{"formula": "NaAg2Bi3Se6", "sg": "C2/m, No. 12", "xc": "r²SCAN+rVV10", "volume of the unit cell [Å³]": 598.8, "number of formula units Z": 2}
{"formula": "Pt", "xc": "r2SCAN", "volume of the unit cell (4 atoms) [Å³]": 61.17}
{"formula": "Ag2ScInS4", "sg": "P2221, No. 17", "xc": "r2SCAN", "volume of the unit cell [Å³]": 389.9, "number of atoms in the cell": 16}
{"formula": "Al4As3Sb", "sg": "Pmm2, No. 25", "xc": "PBE", "unit cell volume [Å³]": 200.8, "number of atoms in the cell": 8}